formula & space group & case & functional & electrons' conductivity mass on HSE06's bands [mₑ] \\
\hline
SmBiO$_3$ & R$\bar{3}$ & carriers: electrons & a thermal average over PBEsol's bands (fitted to HSE06's) & 0.645 \\
cubic InP & F$\bar{4}$3m & - & a thermal average over PBEsol's bands (fitted to HSE06's) & 0.104 \\